{"formula": "trigonal InAlPSb", "sg": "P3m1", "xc": "PBEsol", "volume of the conventional unit cell [Å³]": 108.6, "number of formula units Z": 1}
{"formula": "monoclinic Ag2GeS3", "sg": "P21/c", "xc": "r²SCAN", "volume of the conventional unit cell (24 atoms) [Å³]": 531.9}
{"formula": "InSiAs", "sg": "Imm2", "xc": "r²SCAN+rVV10", "volume of the conventional unit cell [Å³]": 301.2, "number of formula units Z": 4}
{"formula": "orthorhombic MgZnHg2SeTe3", "sg": "Pmm2", "xc": "r²SCAN-L", "volume of the unit cell [Å³]": 255.4, "number of atoms in the cell": 8}
{"formula": "CdCl2", "sg": "R-3m", "xc": "PBE+D3(BJ)", "cell volume (hexagonal axes) [Å³]": 225.1, "number of atoms in the cell": 9}
{"formula": "cubic BaS", "sg": "F-43m", "xc": "vdW-DF-cx", "unit-cell volume (Z = 4) [Å³]": 340.7}
{"formula": "CoGa2", "sg": "P4/mmm", "xc": "r²SCAN+rVV10", "unit cell volume (Z = 1) [Å³]": 43.38}
{"formula": "triclinic Ag4In4Se5S3", "sg": "P1", "xc": "r²SCAN", "unit cell volume [Å³]": 427.5, "number of atoms in the cell": 16}
{"formula": "tetragonal GaAl3P2Sb2", "sg": "P-4m2", "xc": "rev-vdW-DF2", "cell volume V (8 atoms) [Å³]": 200.4}
{"formula": "orthorhombic InS", "sg": "Pnnm", "xc": "r²SCAN", "unit cell volume (8 atoms) [Å³]": 198.8}
{"formula": "orthorhombic YTi2N2", "sg": "Immm", "xc": "r²SCAN", "conventional cell volume (10 atoms) [Å³]": 137.6, "volume per atom [Å³]": 13.76}
{"formula": "tetragonal Rh2MnAl", "sg": "P4/mmm", "xc": "r²SCAN", "volume of the unit cell (Z = 1) [Å³]": 54.48}
{"formula": "hexagonal LuCo3B2", "sg": "P6/mmm", "xc": "r²SCAN+D3", "unit cell volume (Z = 1) [Å³]": 61.98}
{"formula": "monoclinic Zr2Ni4AlSb", "sg": "C2/m", "xc": "SevenNet-l3i5 (machine-learned potential)", "cell volume V (Z = 2) [Å³]": 247.2}
{"formula": "H4MgZnO4", "sg": "C2/m", "xc": "MACE-MPA-0+D3(BJ) (machine-learned potential)", "unit cell volume [Å³]": 161.6, "number of formula units Z": 2}
{"formula": "tetragonal Nb2SiGeSe2", "sg": "P-4m2", "xc": "optB88-vdW", "unit cell volume [Å³]": 117.3, "number of atoms in the cell": 6, "volume per atom [Å³]": 19.55}
{"formula": "cubic Li2PdAl", "sg": "F-43m", "xc": "AM05", "cell volume V [Å³]": 220.4, "number of formula units Z": 4}
{"formula": "monoclinic Zr4Fe2Pd2Bi3Sb", "sg": "C2", "xc": "PET-OMat-S (machine-learned potential)", "conventional cell volume [Å³]": 509.8, "number of formula units Z": 2, "volume per atom [Å³]": 21.24}
{"formula": "K2ZnSnSe4", "sg": "I-42m", "xc": "r²SCAN", "conventional cell volume [Å³]": 441.0, "number of formula units Z": 2}
{"formula": "cubic ordered NaBr0.25Cl0.75", "sg": "Pm-3m", "xc": "PBEsol", "unit-cell volume (8 atoms) [Å³]": 185.3}
{"formula": "monoclinic Ga2AlNAs2", "sg": "Cm", "xc": "HSE06", "unit cell volume [Å³]": 218.9, "number of formula units Z": 2, "volume per atom [Å³]": 18.24}
{"formula": "Heusler Co2FeIn", "sg": "Fm-3m", "xc": "HSE06", "cell volume (16 atoms) [Å³]": 227.7, "volume per atom [Å³]": 14.23}
{"formula": "trigonal Hf3ZrTi2C3N3", "sg": "P31m", "xc": "PET-OMAD-S (machine-learned potential)", "cell volume [Å³]": 134.6, "number of formula units Z": 1}
{"formula": "orthorhombic Ta3WRu2", "sg": "Imma", "xc": "r²SCAN+D3(BJ)-ATM", "volume of the unit cell [Å³]": 382.7, "number of formula units Z": 4}